DFT results

lanthanum silicide LaSi5 in C2/m, monoclinic | r2SCAN | ħω_p (intraband, unscreened): 1.77 eV | minimum unscreened ħω_p over polarizations: 1.33 eV | lowest plasmon energy: 15.15 eV | solar absorptance of an opaque sample: 49 % | luminous transmittance of a 10 nm thick film: 22 % | width of the photon-energy range with hyperbolic dispersion: 0.00 eV
Au3Ag5In4 in P3m1, neutral Ag vacancy (next to 12 Ag), 48-atom cell | r2SCAN | N(E) within ~0.4 eV of EF: 0.292 states/eV per atom
CdSeO4·H2O in P2_1/c, monoclinic | r2SCAN | root-mean-square displacement of cadmium atoms along a at 298 K: 0.120 Å | Cd rms displacement from equilibrium along b, ⟨u_b²⟩^(1/2), at 298 K: 0.117 Å | u_rms,∥c(Cd, 298 K): 0.120 Å | root-mean-square displacement of hydrogen atoms along a at 298 K: 0.161 Å | H rms displacement from equilibrium along b, ⟨u_b²⟩^(1/2), at 298 K: 0.165 Å | u_rms,∥c(H, 298 K): 0.183 Å
strontium zirconium vanadium oxide Sr2ZrVO6 in P2_1/c, monoclinic | r²SCAN+U | distance to the convex hull: 21 meV/atom | density: 5.41 g/cm^3
La6Si11 in P21/c | r2SCAN | ΔEf: -0.73 eV per atom
face-centered tetragonal In, dilute-limit W incorporation | r2SCAN (remark: it replaces In) | solution energy referenced to the solute's elemental chemical potential: 3.03 eV | dissolution enthalpy under solute-saturated conditions: 3.03 eV | volume change: -26.2 Å³ per solute atom
Y2Be2GeO7 in P-42_1m, tetragonal | r2SCAN | distance to the convex hull: 0.0 meV/atom | cohesive energy per atom: 6.43 eV per atom | density: 4.83 g/cm^3
MnVSbO6 in Pbcn, at 300 K | r²SCAN+U | wavenumber below which vibrational modes carry 50% of the heat current: 78 cm⁻¹ | wavenumber below which vibrational modes carry 90% of the heat current: 201 cm⁻¹